Simulation summary

When SrAgIn (space group No. 44) is calculated with r2SCAN, the unit cell volume is 330.6 Å³ and the number of formula units Z is 4.
We ran r2SCAN on tetragonal Ru2Si3 and found that its unit cell volume is 274.8 Å³ and its number of formula units Z is 4.
We ran r2SCAN+rVV10 on NaBaScSi2O7 (space group No. 11) and found that its unit cell volume is 317.0 Å³ and its number of formula units Z is 2.
When MgZnGe2As3P (space group No. 1) is calculated with r2SCAN+rVV10, the unit cell volume is 181.4 Å³ and the number of atoms in the cell is 8.
We ran PET-OMat-S (machine-learned potential) on In2Al3P5 (space group No. 160) and found that its unit cell volume (hexagonal axes, 30 atoms) is 688.6 Å³ and its volume per atom is 22.95 Å³.
When WMo2 (space group No. 12) is calculated with r2SCAN, the unit cell volume (12 atoms) is 188.8 Å³ and the volume per atom is 15.73 Å³.
We ran PBE on Na2PtH4 (space group No. 139) and found that its unit cell volume (Z = 2) is 189.2 Å³ and its volume per atom is 13.51 Å³.
We ran BEEF-vdW on CaYB4 (space group P6/mmm) and found that its unit cell volume is 73.09 Å³, its number of atoms in the cell is 6 and its volume per atom is 12.18 Å³.
We ran rev-vdW-DF2 on SrZn5 (space group No. 191) and found that its unit cell volume (Z = 1) is 112.3 Å³ and its volume per atom is 18.71 Å³.
When ZrNiSn half-Heusler is calculated with r2SCAN+rVV10, the unit cell volume (Z = 4) is 226.3 Å³.
When Sc2S3 (space group No. 70) is calculated with r2SCAN, the unit cell volume (80 atoms) is 1708 Å³.
We ran r2SCAN on Mn3FePdNi5 (space group No. 25) (remark: doubtful: it relaxed to a cell whose proportions differ from the given one's by over 8%) and found that its unit cell volume (10 atoms) is 122.2 Å³.